{"compound": "La5GeBi4", "space_group": "I4/m", "method": "r²SCAN+rVV10", "calculated bandgap [eV]": 0.00}
{"compound": "K4Ru2OCl10", "space_group": "I4/mmm", "system": "Se substituting for Cl (1-fold site), 1 in 20", "method": "GW (G0W0 from r²SCAN)", "calculated widest band gap in the vicinity of the Fermi level [eV]": 1.444, "calculated HOMO-LUMO energy gap ΔE_HL [eV]": 1.444}